| Crystal | Space group | Functional | Result |
|---|---|---|---|
| Nb6RuIn | Pm-3, #200 | DFT-r2SCAN | 400–700 nm absorption cross section per volume of a sphere in water in the small-particle limit 11 μm²/μm³; 700–1350 nm absorption cross section per volume of a sphere in water in the small-particle limit 2.4 μm²/μm³ |
| Mn3Pd4Ag | Pmmm, #47 | DFT-r2SCAN | mean Bader effective charge QB of Mn 0.84 e; mean Bader effective charge QB of Pd -0.61 e; mean Bader effective charge QB of Ag -0.09 e |